DFT results

Task: estimate the MACE-MPA-0 (machine-learned potential) result for Ge5Sn (#119).
Answer: cell volume V 301.9 Å³, number of formula units Z 2 and volume per atom 25.16 Å³

Q: What does PBE give for Ti2GeSi (#123)?
A: The unit-cell volume is 61.04 Å³ and the number of formula units Z is 1.

Task: estimate the r²SCAN+rVV10 result for TlCu3O2 (#3).
Answer: unit cell volume (Z = 2) 188.6 Å³

Task: estimate the SevenNet-0 (machine-learned potential) result for AlAsN2O (Cc).
Answer: volume of the unit cell (20 atoms) 283.6 Å³